First-principles data

Q: What does r2SCAN+DMFT at 600 K with a fixed double counting give for TaMn in Pm3̄m, no. 221 (remark: with mostly assumed scattering)?
A: The DMFT-calculated S²/ρ in the PM phase at 600 K is 0.0 μW/(cm K²) and the κel (DMFT, PM phase, T = 600 K) is 43.7 W/(m·K).